DFT results

Mg$_2$Pd$_5$Bi (space group I4/mmm, #139)
functional: r2SCAN
unscreened intraband plasma energy: 4.67 eV
lowest unscreened intraband plasma energy over electric-field directions: 4.58 eV
plasmonic figure of merit −ε′/ε″ at 633 nm: 0.40
solar absorptance α$_s$ (opaque): 36 %
visible transmittance T$_{vis}$ at a film thickness of 10 nm: 24 %
spectral width of the indefinite-permittivity range: 0.00 eV

Ag$_2$ZnAl (space group P4/mmm, #123)
functional: r2SCAN
unscreened intraband plasma energy: 7.98 eV
lowest plasmon energy: 11.96 eV
plasmonic figure of merit −ε′/ε″ at 633 nm: 0.35
solar absorptance α$_s$ (opaque): 28 %
visible transmittance T$_{vis}$ at a film thickness of 10 nm: 17 %
spectral width of the indefinite-permittivity range: 0.00 eV

Y$_2$Pd$_4$CuSb$_3$ (space group P$\bar{4}$m2, #115)
functional: r2SCAN
unscreened intraband plasma energy: 3.88 eV
lowest unscreened intraband plasma energy over electric-field directions: 3.40 eV
lowest plasmon energy: 14.43 eV
plasmonic figure of merit −ε′/ε″ at 633 nm: 0.03
solar absorptance α$_s$ (opaque): 46 %
visible transmittance T$_{vis}$ at a film thickness of 10 nm: 37 %

VNi$_9$In$_2$ (space group P4/mmm, #123)
functional: r2SCAN
unscreened intraband plasma energy: 2.51 eV
lowest unscreened intraband plasma energy over electric-field directions: 2.15 eV
lowest plasmon energy: 12.88 eV
plasmonic figure of merit −ε′/ε″ at 633 nm: 0.42
solar absorptance α$_s$ (opaque): 32 %
visible transmittance T$_{vis}$ at a film thickness of 10 nm: 17 %

YMgCu$_4$ (space group F$\bar{4}$3m, #216)
functional: r2SCAN
unscreened intraband plasma energy: 4.64 eV
lowest plasmon energy: 10.16 eV
plasmonic figure of merit −ε′/ε″ at 633 nm: 0.87
solar absorptance α$_s$ (opaque): 33 %
visible transmittance T$_{vis}$ at a film thickness of 10 nm: 34 %
average interband ε₂ between 800 and 2500 nm: 51

Hf3NbAl8 (space group R3m)
functional: r2SCAN
unscreened intraband plasma energy: 3.26 eV
lowest plasmon energy: 17.20 eV
solar absorptance α$_s$ (opaque): 43 %
visible transmittance T$_{vis}$ at a film thickness of 10 nm: 16 %
spectral width of the indefinite-permittivity range: 0.00 eV
average interband ε₂ between 800 and 2500 nm: 36

RuAuZn (space group P4/nmm, #129)
functional: r2SCAN
unscreened intraband plasma energy: 5.31 eV
lowest unscreened intraband plasma energy over electric-field directions: 3.05 eV
plasmonic figure of merit −ε′/ε″ at 633 nm: 0.37
solar absorptance α$_s$ (opaque): 34 %
visible transmittance T$_{vis}$ at a film thickness of 10 nm: 15 %
spectral width of the indefinite-permittivity range: 0.28 eV

Pd7Pt2Ga2 (space group Imm2)
functional: r2SCAN
unscreened intraband plasma energy: 3.34 eV
lowest unscreened intraband plasma energy over electric-field directions: 2.93 eV
plasmonic figure of merit −ε′/ε″ at 633 nm: 0.50
solar absorptance α$_s$ (opaque): 33 %
visible transmittance T$_{vis}$ at a film thickness of 10 nm: 23 %
spectral width of the indefinite-permittivity range: 0.00 eV